cubic perovskite BaMoO3 (Pm-3m) | PBEsol | incompressibility 198 GPa
Ag₁₆Ca₆N (Im3̄m) | r²SCAN | incompressibility 74 GPa